DFT results

r2SCAN run on NaCeNi2P2 in P-3m1 finished: unit cell volume = 105.8 Å³, number of atoms in the cell = 6, volume per atom = 17.63 Å³